orthorhombic Ba2IrCu (Amm2) by r²SCAN => copper electric field gradient (Vzz) -6.22 ×10²¹ V/m², asymmetry parameter η of the Cu EFG tensor 0.18, absolute value of the nuclear quadrupole coupling constant of copper 33.1 MHz, highest NQR transition frequency for Cu 16.6 MHz
SrIrF6 (P-1) by r²SCAN => me* 13.00 m_e
Cs3TlV2Cl9 (C2/m) by r²SCAN+U+rVV10 => hole effective mass along a direction 2° from [101] 27 m_e
orthorhombic NbNiSi (Imma) by GGA-PBEsol => longitudinal wave velocity of the polycrystalline aggregate 7.323 km/s, polycrystalline shear wave velocity 4.213 km/s, θD from elastic constants 594.6 K
cubic Cu6SnSb (Fm-3m) by PET-OMat-S (machine-learned potential) => volume 14.7 A^3/atom
beta-calcium borohydride (P4_2/m) by r²SCAN => Pugh ratio (K/G) 1.76, vl 5.45 km/s, transverse sound velocity 3.10 km/s, mean sound speed 3.44 km/s, characteristic Debye temperature Θ 495 K, glass limit of κ_lat 1.5 W/mK
orthorhombic FeIrB (Fdd2) by r²SCAN+SOC => orbital moment of Ir for a-axis magnetisation 0.023 Bohr magnetons, orbital moment of B for a-axis magnetisation 0.002 Bohr magnetons, B orbital moment for magnetization along the b axis 0.001 Bohr magnetons
tetragonal La2PdPt3Sb4 (P-4m2) by r²SCAN => Im ε_inter at ħω = 3 eV 11, Im ε_inter at ħω = 5 eV 7.3
trigonal LiMgMoF6 (P-31c) by r²SCAN+U shifted to the HSE06 gap => n∞ 1.56, ε_inf 2.43, refractive index at a wavelength of 589 nm 1.57, long-wavelength birefringence 0.027, birefringence value (Δn) at λ = 589 nm 0.028, νd 61
tetragonal CsMg4AsP2 (P4/mmm) by r²SCAN+rVV10 shifted to the HSE06 gap => calculated optical absorption onset relative to Eg 0.79 eV, direct absorption onset at α = 10 μm⁻¹ 3.33 eV, 589 nm absorption coefficient due to k-conserving transitions 0.00 per μm, ideal solar cell efficiency η (thickness L = 0.5 μm, direct absorption) 9.4 %
monoclinic In2HfSiO7 (Cm), Ge-on-In substitution, 1 out of 6 by HSE06 => calculated widest band gap in the vicinity of the Fermi level 4.188 eV, calculated energy of the lowest unoccupied state relative to the highest occupied state 0.000 eV
BaCu2O4 (P4/mnc) by r²SCAN+U => calculated direct gap Eg^dir 1.87 eV